MACE-MPA-0 (machine-learned potential) gives MgLaNO (Pmc21) a volume of the conventional unit cell (Z = 2) of 133.8 Å³ and a volume per atom of 16.72 Å³. SevenNet-l3i5 (machine-learned potential) gives rutile NbO2 a volume of the conventional unit cell of 73.40 Å³ and a number of atoms in the cell of 6.